| Crystal | Symmetry | Case | Functional | Remark | Result |
|---|---|---|---|---|---|
| niningerite (MgS) | - | vanadium replacing magnesium, at the chemical potential limit most favorable to the defect | r2SCAN with HSE06 band edges | - | E_form at the VBM (q = +3) -1.39 eV; E_form at the VBM (q = +2) -1.58 eV; E_form at the VBM (q = +1) -1.16 eV; E_form at the VBM (q = 0) 0.29 eV; E_form at the VBM (q = -1) 4.74 eV |
| Lu3B5O12 | Pmna | germanium replacing boron, lattice site 4h, frac. coords 0 0.46 0.15, in the growth limit where the defect forms most readily | r2SCAN with HSE06 band edges | further charges may be stable | E_form at the VBM (q = 0) 3.53 eV; E_form at the VBM (q = -1) 7.98 eV |
| CaZrGeO5 | P-1 | germanium-on-zirconium antisite defect, 1a site (0, 0, 0), most favorable growth conditions for the defect | r2SCAN with HSE06 band edges | further charges may be stable | E_form at the VBM (q = +2) -0.48 eV; E_form at the VBM (q = +1) -1.25 eV; E_form at the VBM (q = 0) 0.04 eV |
| BaCa2ZnS4 | Cmcm | sulfur vacancy, 4a site (0, 0, 0), most favorable growth conditions for the defect | r2SCAN with HSE06 band edges | further charges may be stable; The perfect crystal gains by a distortion that a defect or a carrier set off in another calculation, so it is probably unstable at 0 K, and these numbers are for the undistorted form | E_form at the VBM (q = +2) -2.06 eV; E_form at the VBM (q = +1) 0.12 eV |